Simulation summary

compound, space group, method, result
SrZn3, Cmcm, DFT-r2SCAN, resistivity–mean free path product along the worst axis 24.4 ×10⁻¹⁶ Ω m²
tetragonal La2ZrRh4As3, P-4m2, DFT-r2SCAN, resistivity–mean free path product along the worst axis 42.0 ×10⁻¹⁶ Ω m²
tetragonal Ag2AuGeTe4, I-42m, r²SCAN+rVV10, resistivity–mean free path product along the worst axis 32.4 ×10⁻¹⁶ Ω m²
orthorhombic YMgZn5, Pnma, DFT-r2SCAN, resistivity–mean free path product along the worst axis 23.8 ×10⁻¹⁶ Ω m²
orthorhombic La5Sb2Te2, Cmce, r²SCAN+rVV10, resistivity–mean free path product along the worst axis 52.4 ×10⁻¹⁶ Ω m²; spin polarization of the current -11 %
orthorhombic ScPd6Au5, Immm, DFT-r2SCAN, resistivity–mean free path product along the worst axis 22.6 ×10⁻¹⁶ Ω m²
orthorhombic CuAu, Imma, DFT-r2SCAN, resistivity–mean free path product along the worst axis 10.5 ×10⁻¹⁶ Ω m²
tetragonal GdNpRu2, P4/mmm, DFT-r2SCAN, resistivity–mean free path product along the worst axis 13.0 ×10⁻¹⁶ Ω m²; spin polarization of the current -25 %
tetragonal Ti2AgIn3, P4/mmm, DFT-r2SCAN, resistivity–mean free path product along the worst axis 63.2 ×10⁻¹⁶ Ω m²
orthorhombic Mg6Ag5Bi, Immm, DFT-r2SCAN, resistivity–mean free path product along the worst axis 17.5 ×10⁻¹⁶ Ω m²
orthorhombic La4Co2Ag, Cmcm, DFT-r2SCAN, resistivity–mean free path product along the worst axis 49.3 ×10⁻¹⁶ Ω m²
tetragonal YNiB4, I4/mmm, DFT-r2SCAN, resistivity–mean free path product along the worst axis 23.8 ×10⁻¹⁶ Ω m²
monoclinic MoCrAs3, C2/m, DFT-r2SCAN, resistivity–mean free path product along the worst axis 53.9 ×10⁻¹⁶ Ω m²
rhombohedral MgPd3Zn3, R-3m, DFT-r2SCAN, resistivity–mean free path product along the worst axis 13.3 ×10⁻¹⁶ Ω m²
tetragonal RuPd2In3, P4/mmm, DFT-r2SCAN, resistivity–mean free path product along the worst axis 15.1 ×10⁻¹⁶ Ω m²
AmScSb, P4/nmm, r²SCAN+rVV10, resistivity–mean free path product along the worst axis 49.4 ×10⁻¹⁶ Ω m²; spin polarization of the current 71 %